{"compound": "Al5 Fe1 Ti1", "space_group": "P4/mmm", "method": "r2SCAN meta-GGA", "free-carrier plasma frequency [eV]": 3.33, "Fermi velocity v_F (rms) [×10⁵ m/s]": 3.99, "ρλ [×10⁻¹⁶ Ω m²]": 18.8, "ħω_p,min [eV]": 3.11, "Drude plasma energy (maximum over directions) [eV]": 3.43, "ρλ along the most favorable axis [×10⁻¹⁶ Ω m²]": 17.5}
{"compound": "B1 Y1", "space_group": "Pnma", "method": "r2SCAN meta-GGA", "free-carrier plasma frequency [eV]": 1.00, "Fermi velocity v_F (rms) [×10⁵ m/s]": 1.79, "ρλ [×10⁻¹⁶ Ω m²]": 98.2, "ħω_p,min [eV]": 0.75, "Drude plasma energy (maximum over directions) [eV]": 1.35, "ρλ along the most favorable axis [×10⁻¹⁶ Ω m²]": 63.6}
{"compound": "Nb6 Sn6 Zr1", "space_group": "P6/mmm", "method": "r2SCAN meta-GGA", "free-carrier plasma frequency [eV]": 2.72, "Fermi velocity v_F (rms) [×10⁵ m/s]": 3.85, "ρλ [×10⁻¹⁶ Ω m²]": 27.9, "ħω_p,min [eV]": 2.51, "Drude plasma energy (maximum over directions) [eV]": 2.82, "ρλ along the most favorable axis [×10⁻¹⁶ Ω m²]": 26.2}
{"compound": "Mn3Al", "space_group": "I4/mmm", "method": "r2SCAN meta-GGA", "free-carrier plasma frequency [eV]": 3.18, "Fermi velocity v_F (rms) [×10⁵ m/s]": 3.10, "ρλ [×10⁻¹⁶ Ω m²]": 16.3, "ħω_p,min [eV]": 2.94, "Drude plasma energy (maximum over directions) [eV]": 3.62, "ρλ along the most favorable axis [×10⁻¹⁶ Ω m²]": 15.8}
{"compound": "D88 Zr₅Si₃", "method": "r2SCAN meta-GGA", "free-carrier plasma frequency [eV]": 2.78, "Fermi velocity v_F (rms) [×10⁵ m/s]": 3.98, "ρλ [×10⁻¹⁶ Ω m²]": 26.4, "ħω_p,min [eV]": 2.42, "Drude plasma energy (maximum over directions) [eV]": 3.38, "ρλ along the most favorable axis [×10⁻¹⁶ Ω m²]": 19.2}
{"compound": "As1 Ba1 Cu1", "space_group": "P6₃/mmc", "method": "r2SCAN+rVV10", "free-carrier plasma frequency [eV]": 0.93, "Fermi velocity v_F (rms) [×10⁵ m/s]": 3.49, "ρλ [×10⁻¹⁶ Ω m²]": 211, "ħω_p,min [eV]": 0.61, "Drude plasma energy (maximum over directions) [eV]": 1.05, "ρλ along the most favorable axis [×10⁻¹⁶ Ω m²]": 176}
{"compound": "L12 NbZn₃", "method": "r2SCAN meta-GGA", "free-carrier plasma frequency [eV]": 4.70, "Fermi velocity v_F (rms) [×10⁵ m/s]": 6.30, "ρλ [×10⁻¹⁶ Ω m²]": 14.8}
{"compound": "Ag4 Bi1 F10", "space_group": "I4/m", "method": "r2SCAN meta-GGA", "free-carrier plasma frequency [eV]": 0.62, "Fermi velocity v_F (rms) [×10⁵ m/s]": 0.99, "ρλ [×10⁻¹⁶ Ω m²]": 132, "ħω_p,min [eV]": 0.56, "Drude plasma energy (maximum over directions) [eV]": 0.73, "ρλ along the most favorable axis [×10⁻¹⁶ Ω m²]": 98.4}
{"compound": "Ca2 Ni1 P1", "space_group": "Amm2", "method": "r2SCAN meta-GGA", "free-carrier plasma frequency [eV]": 2.63, "Fermi velocity v_F (rms) [×10⁵ m/s]": 3.03, "ρλ [×10⁻¹⁶ Ω m²]": 23.9, "ħω_p,min [eV]": 2.14, "Drude plasma energy (maximum over directions) [eV]": 3.21, "ρλ along the most favorable axis [×10⁻¹⁶ Ω m²]": 18.7}
{"compound": "Ag2 Au5 Pd4", "space_group": "P1̄", "method": "r2SCAN meta-GGA", "free-carrier plasma frequency [eV]": 5.68, "Fermi velocity v_F (rms) [×10⁵ m/s]": 8.50, "ρλ [×10⁻¹⁶ Ω m²]": 13.6, "ħω_p,min [eV]": 5.21, "Drude plasma energy (maximum over directions) [eV]": 6.05, "ρλ along the most favorable axis [×10⁻¹⁶ Ω m²]": 12.2}
{"compound": "Bi1 Fe1 La3", "space_group": "R3m", "method": "r2SCAN+rVV10", "free-carrier plasma frequency [eV]": 4.43, "Fermi velocity v_F (rms) [×10⁵ m/s]": 5.38, "ρλ [×10⁻¹⁶ Ω m²]": 13.8, "ħω_p,min [eV]": 4.42, "Drude plasma energy (maximum over directions) [eV]": 4.44, "ρλ along the most favorable axis [×10⁻¹⁶ Ω m²]": 13.7}
{"compound": "La2 Pd1 Si1", "space_group": "P2₁/m", "method": "r2SCAN meta-GGA", "free-carrier plasma frequency [eV]": 2.04, "Fermi velocity v_F (rms) [×10⁵ m/s]": 2.77, "ρλ [×10⁻¹⁶ Ω m²]": 35.7, "ħω_p,min [eV]": 1.85, "Drude plasma energy (maximum over directions) [eV]": 2.25, "ρλ along the most favorable axis [×10⁻¹⁶ Ω m²]": 29.7}
{"compound": "Ir6 Y5 Zr1", "space_group": "Cmmm", "method": "r2SCAN meta-GGA", "free-carrier plasma frequency [eV]": 4.39, "Fermi velocity v_F (rms) [×10⁵ m/s]": 6.10, "ρλ [×10⁻¹⁶ Ω m²]": 17.6, "ħω_p,min [eV]": 3.15, "Drude plasma energy (maximum over directions) [eV]": 6.14, "ρλ along the most favorable axis [×10⁻¹⁶ Ω m²]": 10.5}
{"compound": "Cu1 Rh3 Y4", "space_group": "P4/mmm", "method": "r2SCAN meta-GGA", "free-carrier plasma frequency [eV]": 4.73, "Fermi velocity v_F (rms) [×10⁵ m/s]": 5.26, "ρλ [×10⁻¹⁶ Ω m²]": 12.7, "ħω_p,min [eV]": 4.70, "Drude plasma energy (maximum over directions) [eV]": 4.80, "ρλ along the most favorable axis [×10⁻¹⁶ Ω m²]": 12.3}
{"compound": "Ga4 Rh1 Zr1", "space_group": "Cmcm", "method": "r2SCAN meta-GGA", "free-carrier plasma frequency [eV]": 3.98, "Fermi velocity v_F (rms) [×10⁵ m/s]": 5.45, "ρλ [×10⁻¹⁶ Ω m²]": 18.2, "ħω_p,min [eV]": 2.76, "Drude plasma energy (maximum over directions) [eV]": 4.63, "ρλ along the most favorable axis [×10⁻¹⁶ Ω m²]": 14.3}